Ca6Si2O (space group Fm-3m) by r2SCAN shifted to the HSE06 gap => optical absorption coefficient for vertical transitions at a wavelength of 589 nm 38 per μm, photovoltaic efficiency limit of a 0.5 μm film from direct optical transitions 22.4 %
RbNbBr6 (space group No. 216) by r2SCAN+rVV10 shifted to the HSE06 gap => optical absorption coefficient for vertical transitions at a wavelength of 589 nm 0.00 per μm, photovoltaic efficiency limit of a 0.5 μm film from direct optical transitions 15.0 %